First-principles data

When WAs2Te2 (space group P3m1) is calculated with r2SCAN+rVV10, the wavenumber of the lowest optical phonon at the Γ point is 23 cm⁻¹ and the maximum zone-center phonon frequency with LO-TO splitting is 315 cm⁻¹.

We ran r2SCAN+rVV10 on rhombohedral Na4HgP2 (space group R-3m, No. 166) and found that its wavenumber of the lowest optical phonon at the Γ point is 52 cm⁻¹ and its maximum zone-center phonon frequency with LO-TO splitting is 377 cm⁻¹.

When tetragonal LiBTe2 (space group I-42d, No. 122) is calculated with r2SCAN+rVV10, the wavenumber of the lowest optical phonon at the Γ point is 63 cm⁻¹ and the maximum zone-center phonon frequency with LO-TO splitting is 556 cm⁻¹.

We ran r2SCAN+D4 on monoclinic Au4P2S6 (space group C2/m, No. 12) and found that its wavenumber of the lowest optical phonon at the Γ point is -106 cm⁻¹ and its maximum zone-center phonon frequency with LO-TO splitting is 596 cm⁻¹.

When tetragonal ScNiAl5 (space group P4/mmm, No. 123) is calculated with r²SCAN, the wavenumber of the lowest optical phonon at the Γ point is 181 cm⁻¹ and the ω_max(Γ) without LO-TO splitting is 379 cm⁻¹.

We ran r2SCAN+rVV10 on tetragonal LuAuTe2 (space group P-421m, No. 113) and found that its wavenumber of the lowest optical phonon at the Γ point is 17 cm⁻¹ and its phonon ω_max is 168 cm⁻¹.

We ran r2SCAN+rVV10 on orthorhombic Cs2HfO3 (space group Cmcm, No. 63) and found that its wavenumber of the lowest optical phonon at the Γ point is 28 cm⁻¹ and its maximum zone-center phonon frequency with LO-TO splitting is 868 cm⁻¹.

When rhombohedral trithorium tetranitride (space group R-3m, No. 166) is calculated with r2SCAN+rVV10, the wavenumber of the lowest optical phonon at the Γ point is 64 cm⁻¹, the maximum zone-center phonon frequency with LO-TO splitting is 633 cm⁻¹ and the mean wavenumber of the polar vibrational modes is 206 cm⁻¹.

When NaLiI2 (space group Pna21) is calculated with r2SCAN+rVV10, the wavenumber of the lowest optical phonon at the Γ point is 21 cm⁻¹ and the maximum zone-center phonon frequency with LO-TO splitting is 319 cm⁻¹.

We ran r2SCAN+rVV10 on monoclinic Hg2Sb3Cl (space group C2/c, No. 15) and found that its wavenumber of the lowest optical phonon at the Γ point is 22 cm⁻¹, its maximum zone-center phonon frequency with LO-TO splitting is 187 cm⁻¹ and its mean wavenumber of the polar vibrational modes is 62 cm⁻¹.

We ran r2SCAN+rVV10 on trigonal potassium hexafluorotitanate(IV) (space group P-3m1, No. 164) and found that its wavenumber of the lowest optical phonon at the Γ point is 71 cm⁻¹ and its maximum zone-center phonon frequency with LO-TO splitting is 685 cm⁻¹.

We ran r2SCAN+D4 on trigonal ScGa2AsO6 (space group P-3, No. 147) and found that its wavenumber of the lowest optical phonon at the Γ point is 80 cm⁻¹, its maximum zone-center phonon frequency with LO-TO splitting is 764 cm⁻¹ and its lowest principal static relative permittivity is 7.91.

When tetragonal SrPt3P (space group P4mm, No. 99) is calculated with r²SCAN, the wavenumber of the lowest optical phonon at the Γ point is 79 cm⁻¹ and the ω_max(Γ) without LO-TO splitting is 405 cm⁻¹.

We ran r2SCAN+rVV10 on 2H-lead diiodide and found that its wavenumber of the lowest optical phonon at the Γ point is 59 cm⁻¹, its maximum zone-center phonon frequency with LO-TO splitting is 125 cm⁻¹ and its lowest principal static relative permittivity is 5.66.

When C15 ThIr2 is calculated with r²SCAN, the wavenumber of the lowest optical phonon at the Γ point is -36 cm⁻¹ and the ω_max(Γ) without LO-TO splitting is 205 cm⁻¹.

We ran r2SCAN+rVV10 on orthorhombic Cs2SnP2 (space group Ibam, No. 72) and found that its wavenumber of the lowest optical phonon at the Γ point is 39 cm⁻¹ and its maximum zone-center phonon frequency with LO-TO splitting is 333 cm⁻¹.

We ran r2SCAN+rVV10 on monoclinic NaBaBO3 (space group C2/m, No. 12) and found that its wavenumber of the lowest optical phonon at the Γ point is 83 cm⁻¹ and its maximum zone-center phonon frequency with LO-TO splitting is 1316 cm⁻¹.

When hexagonal HgTaS2 (space group P-6m2, No. 187) is calculated with r²SCAN, the wavenumber of the lowest optical phonon at the Γ point is -13 cm⁻¹ and the ω_max(Γ) without LO-TO splitting is 395 cm⁻¹.

We ran r2SCAN+rVV10 on orthorhombic NaAuSe (space group Cmme, No. 67) and found that its wavenumber of the lowest optical phonon at the Γ point is 46 cm⁻¹ and its maximum zone-center phonon frequency with LO-TO splitting is 258 cm⁻¹.

We ran r2SCAN+rVV10 on cubic zinc telluride (space group F-43m, No. 216) and found that its wavenumber of the lowest optical phonon at the Γ point is 181 cm⁻¹, its maximum zone-center phonon frequency with LO-TO splitting is 207 cm⁻¹ and its Pekar factor 1/ε∞ − 1/ε_0 is 0.0307.

We ran r2SCAN+rVV10 on orthorhombic CsI3Cl2 (space group Amm2, No. 38) and found that its wavenumber of the lowest optical phonon at the Γ point is 27 cm⁻¹ and its maximum zone-center phonon frequency with LO-TO splitting is 265 cm⁻¹.

When tetragonal K2TeI4 (space group P4/mmm, No. 123) is calculated with r2SCAN+rVV10, the wavenumber of the lowest optical phonon at the Γ point is 27 cm⁻¹ and the maximum zone-center phonon frequency with LO-TO splitting is 166 cm⁻¹.

We ran r2SCAN+rVV10 on orthorhombic magnesium silicofluoride (space group Imma, No. 74) and found that its wavenumber of the lowest optical phonon at the Γ point is 108 cm⁻¹ and its maximum zone-center phonon frequency with LO-TO splitting is 912 cm⁻¹.

We ran r2SCAN+rVV10 on Zr3N4 (space group R-3m) and found that its wavenumber of the lowest optical phonon at the Γ point is 85 cm⁻¹, its maximum zone-center phonon frequency with LO-TO splitting is 778 cm⁻¹ and its mean wavenumber of the polar vibrational modes is 153 cm⁻¹.

When orthorhombic GeOS (space group Cmc21, No. 36) is calculated with r2SCAN+rVV10, the wavenumber of the lowest optical phonon at the Γ point is 93 cm⁻¹ and the maximum zone-center phonon frequency with LO-TO splitting is 921 cm⁻¹.

When tetragonal Li4BN2(N3) (space group P4/mmm, No. 123) is calculated with r2SCAN+rVV10, the wavenumber of the lowest optical phonon at the Γ point is 58 cm⁻¹ and the maximum zone-center phonon frequency with LO-TO splitting is 2258 cm⁻¹.

We ran r2SCAN+rVV10 on calcite-type scandium orthoborate and found that its wavenumber of the lowest optical phonon at the Γ point is 184 cm⁻¹ and its maximum zone-center phonon frequency with LO-TO splitting is 1387 cm⁻¹.

We ran r2SCAN+rVV10 on KSi2BO6 (space group I41/a) and found that its wavenumber of the lowest optical phonon at the Γ point is 42 cm⁻¹ and its maximum zone-center phonon frequency with LO-TO splitting is 1220 cm⁻¹.

We ran r2SCAN+rVV10 on hexagonal Cs2Ga18Se19 (space group P-6, No. 174) and found that its wavenumber of the lowest optical phonon at the Γ point is 26 cm⁻¹ and its maximum zone-center phonon frequency with LO-TO splitting is 309 cm⁻¹.

When NaAuTe (space group Pnma) is calculated with r2SCAN+rVV10, the wavenumber of the lowest optical phonon at the Γ point is 17 cm⁻¹ and the maximum zone-center phonon frequency with LO-TO splitting is 203 cm⁻¹.

When monoclinic LiPb2Br5 (space group C2/c, No. 15) is calculated with r2SCAN+rVV10, the wavenumber of the lowest optical phonon at the Γ point is 31 cm⁻¹, the maximum zone-center phonon frequency with LO-TO splitting is 272 cm⁻¹ and the mean wavenumber of the polar vibrational modes is 44 cm⁻¹.

We ran r2SCAN+rVV10 on MgSbSe2I (space group C2/m) and found that its wavenumber of the lowest optical phonon at the Γ point is 39 cm⁻¹, its maximum zone-center phonon frequency with LO-TO splitting is 298 cm⁻¹ and its mean wavenumber of the polar vibrational modes is 72 cm⁻¹.